{"formula": "C5H8N2O", "sg": "P-1", "xc": "r2SCAN+rVV10", "electron mass (at 13° from the normal to the ab plane) [m_e]": 2.1, "electron mass (at 8° from a) [m_e]": 3.7, "electron mass (at 22° from the normal to the ac plane) [m_e]": 8.4}
{"formula": "C4H6O2S4", "sg": "P-1", "xc": "r2SCAN+rVV10", "electron mass (at 23° from the normal to the bc plane) [m_e]": 2.9, "electron mass (at 13° from [1−1−1]) [m_e]": 4.6, "electron mass (at 8° from [01−1]) [m_e]": 7.9}
{"formula": "Rb2FeTe3O12", "sg": "R-3m", "xc": "r2SCAN", "electron mass (in the ab plane) [m_e]": 1.5, "electron mass (along c) [m_e]": 2.4}
{"formula": "K2AgMgF6", "sg": "P4/mmm", "xc": "r2SCAN", "electron mass (in the ab plane) [m_e]": 0.35}
{"formula": "C11H23N3OS2", "sg": "P-1", "xc": "r2SCAN+rVV10", "electron mass (at 8° from [11−1]) [m_e]": 2.9, "electron mass (at 21° from [1−11]) [m_e]": 9.2, "electron mass (at 16° from [011]) [m_e]": 27}
{"formula": "RbLi2AsS4", "sg": "I-42m", "xc": "r2SCAN", "electron mass (in the ab plane) [m_e]": 0.75, "electron mass (along c) [m_e]": 0.57}
{"formula": "Ag6Se2S", "sg": "C2/c", "xc": "r2SCAN", "electron mass (at 12° from a) [m_e]": 0.18, "electron mass (at 12° from the normal to the ab plane) [m_e]": 0.40, "electron mass (along b) [m_e]": 0.81}
{"formula": "Rb3HCl2", "sg": "P-3m1", "xc": "r2SCAN+rVV10", "electron mass (in the ab plane) [m_e]": 0.50, "electron mass (along c) [m_e]": 0.46}
{"formula": "SrAg2TeO6", "sg": "P2_1/c", "xc": "r2SCAN", "electron mass (at 12° from [10−1]) [m_e]": 0.90, "electron mass (along b) [m_e]": 3.9, "electron mass (at 24° from [101]) [m_e]": 14}
{"formula": "Sr2InSbSe5", "sg": "Cmc2_1", "xc": "r2SCAN+rVV10", "electron mass (along a) [m_e]": 0.16, "electron mass (along c) [m_e]": 0.29, "electron mass (along b) [m_e]": 0.54}
{"formula": "hexagonal PuH3", "sg": "P63/mmc", "xc": "r2SCAN", "electron mass (in the ab plane) [m_e]": 0.34, "electron mass (along c) [m_e]": 0.76}
{"formula": "SrAlSi5O2N7", "sg": "P1", "xc": "r2SCAN", "electron mass (at 10° from [011]) [m_e]": 0.44, "electron mass (at 15° from [1−11]) [m_e]": 0.46, "electron mass (at 22° from the normal to the bc plane) [m_e]": 0.54}